Calculated properties

RbPuSnBr6 (P312) by r2SCAN+U -> magnetic moment 0.56 μ_B/atom
diyttrium tritelluride (Fddd) by r2SCAN+D4 -> magnetic moment 0.00 μ_B/atom
barium metagermanate (Pnma) by DFT (r2SCAN) -> magnetic moment 0.00 μ_B/atom
K5US5 (C2/m) by r2SCAN+rVV10 -> magnetic moment 0.00 μ_B/atom
V2Pd6Cu (Fmmm) by DFT (r2SCAN) -> magnetic moment 0.00 μ_B/atom
MgMn6P4 (P-6m2) by DFT (r2SCAN) -> magnetic moment 0.00 μ_B/atom
Fe5RhPt2 (I4/mmm), (001)-plane biaxial strain: -1% by DFT (r2SCAN) -> magnetic moment 2.01 μ_B/atom
Ta2ReTc (Fm-3m) by DFT (r2SCAN) -> magnetic moment 0.00 μ_B/atom
Mn3Pd12Bi (P4/mmm) by DFT (r2SCAN) -> magnetic moment 0.93 μ_B/atom
Hf3Zr3MnTe2 (P-62m) by DFT (r2SCAN) -> magnetic moment 0.28 μ_B/atom
Y4Co3Ga (Pmm2) by DFT-PBEsol -> magnetic moment 0.12 μ_B/atom
K2FeP2S6 (P21/c) by DFT (r2SCAN) -> magnetic moment 0.00 μ_B/atom
Mg5Se4S (R-3m) by r2SCAN+rVV10 -> magnetic moment 0.00 μ_B/atom
La2PuS5 (Pnma) by DFT (r2SCAN) -> magnetic moment 0.50 μ_B/atom
Ba4Co2AuZn (P-6m2) by DFT (r2SCAN) -> magnetic moment 0.38 μ_B/atom
Li2UTe3 (C2/m), (0 1 0) slab, 6.4 Å slab by DFT-PBEsol -> magnetic moment 0.33 μ_B/atom